| Formula | Space group | measured | Method | Remark | Formation energy per atom [eV atom⁻¹] |
|---|---|---|---|---|---|
| K3NdSm2Se6 | C2/m | - | r2SCAN+rVV10 | - | -2.0 |
| Sr2Pd3PtZn4 | P-4m2 | - | r2SCAN | - | -0.6 |
| In8P5Sb3 | Pm | - | PET-OMAD-S (machine-learned potential) | - | -0.1 |
| tetragonal Pt₃AuGa₄ | P4/mmm | - | BEEF-vdW | - | -0.4 |
| tetragonal Ag₂CuVTe₄ | P-42m | - | r2SCAN+rVV10 | - | -0.2 |
| In2Bi | P63/mmc | - | LDA | - | 0.0 |
| orthorhombic TiTa₂Rh₅ | Pbam | - | r2SCAN | - | -0.7 |
| hexagonal Hf₇Ti₂O₉ | P-62m | - | r2SCAN+U | - | -2.8 |
| monoclinic Ba₆BiP₃ | P2₁/m | - | r2SCAN+rVV10 | - | -1.2 |
| monoclinic Zr₅N₆ | C2/m | - | r2SCAN | - | -1.8 |
| tetragonal ZnAu₂SiTe₄ | P-4 | - | HSE06 | - | -0.2 |
| orthorhombic Tm₁₁Ir₄In₉ | Cmmm | - | r2SCAN | - | -0.8 |
| tetragonal RuRhIn₂ | P4/mmm | - | r2SCAN | - | -0.3 |
| rhombohedral Co₂ScSbO₆ | R3 | - | r2SCAN+U | - | -2.1 |
| FeSi-type OsSi | P213 | formation enthalpy -65.2 kJ/mol (298 K) | r2SCAN | - | -0.4 |
| Fe9O10 | P-1 | - | HSE06 | not the ground state; doubtful: it includes the strain energy of another functional's geometry | -1.5 |
| TaP | P-62m | - | PET-OMat-S (machine-learned potential) | - | -0.3 |
| rhombohedral Al₅B₂P₂Sb₅ | R3m | - | HSE06 | - | 0.0 |
| tetragonal B₅H₉ | I4mm | - | r2SCAN | - | -0.1 |
| orthorhombic La₆YMg₅ | Cmmm | - | r2SCAN | - | -0.1 |
| RuCo4NiGa2 | R-3m | - | PBEsol | - | -0.1 |
| monoclinic Ti₂Te₃ | P2₁/m | - | r2SCAN+rVV10 | - | -0.9 |
| tetragonal Sc₂Rh₄Cu₂B | I4/mmm | - | r2SCAN | - | -0.7 |
| orthorhombic ordered KBr₀.₇₅Cl₀.₂₅ | Cmmm | - | r2SCAN+rVV10 | - | -2.1 |